Task: estimate the r²SCAN result for Li7FeN4 (space group P21/m).
Answer: nearest-neighbour Fe–N distance 1.77 Å and nearest-neighbour Li–N distance 2.00 Å

Q: What does r²SCAN give for the (110) surface of orthorhombic Ag2SO4 (space group Fddd)?
A: The surface energy is 0.3 J/m².

Q: What does r2SCAN+rVV10 give for KNaAgBr₃ (space group #11)?
A: The hull distance is 33 meV atom⁻¹, the cohesive energy of the solid is 2.98 eV atom⁻¹ and the mass per unit volume is 3.90 g/cm³.

Q: What does r²SCAN give for RuO2 (space group P42/mnm) (at 600 K)?
A: The phonon frequency at which cumulative κ_lat reaches 50% of the total is 103 1/cm and the phonon frequency at which cumulative κ_lat reaches 90% of the total is 254 1/cm.